Compound	Symmetry	System	Functional	Remark	Result
Br₄H₄Hf₄STe₃	R3m	-	PET-OMat-S+D3(BJ) (machine-learned potential)	-	E_form -1.1 eV atom⁻¹
BeP₂	P2₁/c	valence-band holes	r2SCAN + SOC	-	maximum PF/τ at 300 K 11 ×10¹⁰ W/(m K² s); maximum PF/τ at 600 K 23 ×10¹⁰ W/(m K² s); maximum PF/τ at 900 K 35 ×10¹⁰ W/(m K² s)
Al₂CoGa	C2/m	-	r²SCAN	-	atomic volume 14 Å³ per atom
CaGa₂Te₄	I422	-	r2SCAN+rVV10	-	elastic stiffness C11 40.7 GPa; elastic stiffness C12 28.8 GPa; elastic stiffness C13 16.8 GPa; elastic stiffness C33 85.0 GPa; elastic stiffness C44 21.1 GPa; elastic stiffness C66 21.2 GPa
Al₁₀O₁₆Zn	R3m	missing Zn atom, at the allowed chemical potentials that minimize its formation energy	r2SCAN with HSE06 band edges	-	formation energy at the VBM for charge state +4 2.08 eV; formation energy at the VBM for charge state +2 2.42 eV; formation energy at the VBM for charge state -1 5.41 eV; formation energy at the VBM for charge state -2 8.08 eV
MgO₅Se₂	Pbcn	-	r²SCAN	-	highest LO frequency of the IR-active modes 911 cm⁻¹
Ca₆RuSb₂	P6̄2m	-	r2SCAN+rVV10	-	average Bader volume of Ca 16.4 Å³; average Bader volume of Ru 55.6 Å³; average Bader volume of Sb 52.2 Å³
CrNiPtRh	Pmmm	-	r²SCAN	-	unscreened plasma energy of the conduction electrons 5.75 eV; unscreened plasma energy (minimum over polarisation directions) 5.35 eV; energy of the lowest plasmon mode 22.48 eV; plasmonic figure of merit −ε′/ε″ at 633 nm 0.09; solar absorptivity of the opaque material 32 %; visible transmittance T_vis at a film thickness of 10 nm 10 %
Al₄BaGa₂	Cmmm	-	r²SCAN	-	compression modulus 52 GPa
Ga2MoO6	P42/mnm	-	AMSET without the carriers' screening of phonons (r2SCAN's bands fitted to HSE06's, with spin-orbit coupling)	-	POP share of the total electron scattering rate at 900 K (pure crystal) 99 %; n-type power factor anisotropy at 900 K (AMSET, best-axis peak over worst-axis value at the same doping) 4.2; AMSET power factor at 900 K and optimal electron doping along the most favourable axis 5.6 μW/(cm K²); electrical conductivity σ calculated with AMSET for 10¹⁹ cm⁻³ electron doping at 900 K 6 S/cm; AMSET carrier mobility at an n-type doping level of 10¹⁹ cm⁻³ and T = 900 K 4 cm² V⁻¹ s⁻¹
CuGe₄Zr₂	Cmcm	-	r²SCAN	-	r.m.s. amplitude of vibration of germanium parallel to the a axis at 298 K 0.070 Å; root-mean-square displacement of germanium atoms along b at 298 K 0.081 Å; 298 K rms displacement ⟨u_c²⟩^(1/2) of germanium atoms 0.069 Å
Br₆CrLiRb₂	P3̄m1	-	r2SCAN+U+rVV10	-	magnitude of the Li quadrupole coupling constant 0.026 MHz; highest nuclear quadrupole resonance frequency of lithium 0.013 MHz; Cr-site V_zz -0.021 ×10²¹ V/m²; η_Q(Cr) 0.20; magnitude of the Cr quadrupole coupling constant 0.075 MHz; highest nuclear quadrupole resonance frequency of chromium 0.038 MHz
PtV₃	Pm3̄m	-	HSE06	doubtful: it includes the strain energy of another functional's geometry	E_form -0.3 eV atom⁻¹
Te₃Y₂ (010) surface	Fddd	12.1-Å-thick slab	r²SCAN	-	E_vac − E_VBM 5.2 eV
IrC	P63/mmc	-	HSE06	-	lowest zone-centre optic mode frequency (negative when imaginary) -1062 cm⁻¹
InIrRuSn	Imm2	-	HSE06	-	N(E) within ~0.4 eV of E_F 0.338 states/eV per atom